Simulation summary

When amorphous Si27Al21Te52 oxide is calculated with r2SCAN+rVV10 (remark: a learned potential made the glass), the phonon entropy S_ph (T = 300 K) is 2.36 k_B per atom and the zero point energy E_ZP is 79.1 meV atom⁻¹.

We ran r2SCAN on Hf₂Co₃Al (space group P6₃/mmc) and found that its energy above the convex hull is 141 meV atom⁻¹, its cohesive energy E_c is 5.45 eV/atom, its DOS at the Fermi level is 0.83 per eV per atom, its γ_band is 11.70 mJ/(mol K²), its crystal density is 11.2 g/cm^3 and its SOC-corrected formation energy is -0.372 eV/atom.